1. AsI6MnTl (space group P312), (11-20) surface plane, t_film = 14.6 Å: GGA-PBEsol mean NN distance 2.792 angstrom, slab thickness between the outermost nuclei 13.99 angstrom, separation of the closest pair of atoms 2.632 angstrom
2. Nb2TaTi (space group F-43m), fixed TiTaW2 cell: r²SCAN mean NN distance 2.770 angstrom, ⟨dNN⟩ (Nb site, 8-fold coordination) 2.770 angstrom
3. Br4CsIn2Tl (space group P2/m), fixed CsTlIn2I4 cell: r²SCAN mean NN distance 3.549 angstrom, ⟨dNN⟩ (Br site, 6-fold coordination) 3.608 angstrom
4. FeIr2 (space group C2/m), (100) surface, 4.7 Å film: GGA-PBEsol (remark: not the ground state) mean NN distance 2.484 angstrom, slab thickness between the outermost nuclei 3.232 angstrom, separation of the closest pair of atoms 2.462 angstrom
5. Fe2Mn2PdPt (space group P2/m), fixed Mn2Fe2PdNi cell: r²SCAN mean NN distance 2.565 angstrom, ⟨dNN⟩ (Pt site, 12-fold coordination) 2.667 angstrom
6. AlB4N5 (space group I-4m2), +2% uniaxial strain along [110], other dimensions held: r²SCAN mean NN distance 1.625 angstrom, shortest N–neighbor distance in the first coordination shell 1.601 angstrom, distance from N to its farthest first-shell neighbor 1.610 angstrom
7. CaHg (space group Cmcm), fixed CaZn cell: r²SCAN mean NN distance 2.982 angstrom, ⟨dNN⟩ (Hg site, 2-fold coordination) 2.923 angstrom
8. CoGeSm (space group P4/nmm), fixed SmCoSi cell: GGA-PBEsol mean NN distance 2.537 angstrom, ⟨dNN⟩ (Ge site, 4-fold coordination) 2.329 angstrom
9. MgAl2O4 (space group Cmcm), +2.25% uniaxial strain along [100], other dimensions held: r²SCAN mean NN distance 1.911 angstrom, shortest O–neighbor distance in the first coordination shell 1.840 angstrom, distance from O to its farthest first-shell neighbor 2.027 angstrom
10. Hf4SSe9V (space group P3m1), fixed Hf4ZrSSe9 cell: r2SCAN+D3(BJ) mean NN distance 2.632 angstrom, ⟨dNN⟩ (V site, 6-fold coordination) 2.520 angstrom
11. Hf3CrAl2C2 (space group P3m1), on the lattice of Ti3CrAl2C2: r²SCAN mean NN distance 2.246 angstrom, ⟨dNN⟩ (Hf site, 3-fold coordination) 2.166 angstrom
12. SeSnTeTl2 (space group P21/m), fixed K2SnSeTe cell: r²SCAN mean NN distance 2.927 angstrom, avg. 1NN shell distance (Tl site) 3.489 angstrom
13. CrCsO6S (space group P312), fixed CsMoSO6 cell: r²SCAN mean NN distance 1.876 angstrom, ⟨dNN⟩ (Cr site, 6-fold coordination) 1.911 angstrom
14. Fe14MnSi (space group Cmmm), uniaxial ε_[100] = +2.25%, ε⊥ = 0: GGA-PBEsol mean NN distance 2.420 angstrom, shortest Si–neighbor distance in the first coordination shell 2.426 angstrom, distance from Si to its farthest first-shell neighbor 2.431 angstrom
15. Fe2MnNi (space group I4/mmm), under biaxial strain of +2% in the (001) plane, other dimensions fixed: GGA-PBEsol (remark: doubtful) mean NN distance 2.492 angstrom, shortest Fe–neighbor distance in the first coordination shell 2.492 angstrom, distance from Fe to its farthest first-shell neighbor 2.510 angstrom
16. Cd2Hg2ZnSe5 (space group I-4m2), +2% uniaxial strain along [001], other dimensions held: HSE mean NN distance 2.631 angstrom, shortest Zn–neighbor distance in the first coordination shell 2.526 angstrom, distance from Zn to its farthest first-shell neighbor 2.526 angstrom